Computed values

Calculations on the point defect As$_{S}$ in Ba$_2$P$_2$S$_6$ (barium hexathiohypodiphosphate) (#14) (site 4e at 0.31 0.53 0.25, in the growth that favours it most) with r2SCAN+rVV10 with HSE06 band edges yield a formation energy ΔE$_f$ with the Fermi level at the center of the bandgap of 1.17 eV.
With r2SCAN with HSE06 band edges, we obtain for the point defect Li$_{i}$ in α-PbO2-type germanium dioxide (in the growth that favours it most) a formation energy ΔE$_f$ with the Fermi level at the center of the bandgap of 0.24 eV.